Task: estimate the B3LYP result for Au<sub>17</sub>Al<sub>18</sub>S<sub>36</sub>Br (P-6m2).
Answer: volume of the unit cell 1471 Å³ and number of atoms in the cell 72

Q: What does r2SCAN give for CuSn2 (Fm-3m)?
A: The cell volume (Z = 4) is 265.5 Å³.

Task: estimate the HSEsol result for Te2SeO7 (Pmn21).
Answer: cell volume 307.4 Å³, number of atoms in the cell 20 and volume per atom 15.37 Å³

Task: estimate the HSE06 result for GeSiTe3 (C2).
Answer: conventional cell volume (20 atoms) 729.2 Å³ and volume per atom 36.46 Å³

Task: estimate the r2SCAN result for Ag<sub>8</sub>Cu<sub>8</sub>Hg<sub>7</sub>MnGe<sub>8</sub>S<sub>32</sub> (I-4).
Answer: unit cell volume (128 atoms) 2726 Å³

Q: What does GFN1-xTB (tight binding) give for Sn2GeSi2 (R-3m)?
A: The volume of the conventional unit cell (hexagonal axes) is 784.6 Å³ and the number of formula units Z is 6.

Q: What does r2SCAN give for AgBiSn<sub>2</sub>S<sub>4</sub> (P2/m)?
A: The unit cell volume is 186.7 Å³, the number of formula units Z is 1 and the volume per atom is 23.34 Å³.

Task: estimate the r2SCAN+rVV10 result for Pr<sub>2</sub>AlSb<sub>4</sub> (P-4m2).
Answer: volume of the conventional unit cell (Z = 1) 201.0 Å³

Q: What does MACE-MPA-0 (machine-learned potential) give for RhNiTi<sub>2</sub> (P4/mmm)?
A: The cell volume V is 57.23 Å³ and the number of formula units Z is 1.

Task: estimate the BEEF-vdW result for Ba<sub>2</sub>SO (P-4m2).
Answer: volume of the conventional unit cell (Z = 1) 137.2 Å³

Task: estimate the PBEsol result for ZrTaFeAl3 (R3m).
Answer: unit cell volume (hexagonal axes) 278.3 Å³ and number of atoms in the cell 18

Q: What does r2SCAN give for GdPt4In (F-43m)?
A: The unit cell volume is 439.9 Å³, the number of atoms in the cell is 24 and the volume per atom is 18.33 Å³.

Task: estimate the r2SCAN+rVV10 result for Ba<sub>2</sub>P<sub>7</sub>Cl (P2<sub>1</sub>/m).
Answer: cell volume V 504.8 Å³ and number of atoms in the cell 20

Task: estimate the r2SCAN+U result for FeO(OH) (P21/c).
Answer: volume of the conventional unit cell 133.1 Å³ and number of formula units Z 4

Q: What does r2SCAN give for ScTi<sub>2</sub>Zn<sub>9</sub> (R-3m)?
A: The unit cell volume (hexagonal axes, Z = 3) is 545.0 Å³ and the volume per atom is 15.14 Å³.

Task: estimate the MACE-MPA-0 (machine-learned potential) result for Na<sub>3</sub>Mn<sub>2</sub>BiO<sub>6</sub> (C2).
Answer: unit-cell volume 310.3 Å³ and number of atoms in the cell 24

Task: estimate the PBEsol result for Cs<sub>2</sub>CdGeO<sub>4</sub> (I-4).
Answer: cell volume V (Z = 2) 307.3 Å³

Task: estimate the r2SCAN result for LiTlO<sub>2</sub> (I-42d).
Answer: volume of the unit cell (16 atoms) 219.5 Å³

Task: estimate the PBEsol result for La4Al2N3 (P-3m1).
Answer: unit cell volume (9 atoms) 187.0 Å³ and volume per atom 20.78 Å³

Task: estimate the r2SCAN+rVV10 result for SnSe (P2<sub>1</sub>/m).
Answer: volume of the conventional unit cell (Z = 2) 107.2 Å³ and volume per atom 26.80 Å³

Task: estimate the HSE06+D3 result for VSbO<sub>5</sub> (P4/nmm).
Answer: conventional cell volume (14 atoms) 192.4 Å³

Task: estimate the PET-OMAD-S (machine-learned potential) result for ordered Ga<sub>0.75</sub>Al<sub>0.25</sub>P (Amm2).
Answer: cell volume V (16 atoms) 323.2 Å³ and volume per atom 20.20 Å³

Task: estimate the rSCAN result for In<sub>2</sub>AsP (P3m1).
Answer: volume of the conventional unit cell 107.7 Å³ and number of formula units Z 1

Task: estimate the HSE06 result for InAl4Sb3As2 (R3m).
Answer: volume of the unit cell (hexagonal axes) 835.3 Å³ and number of formula units Z 3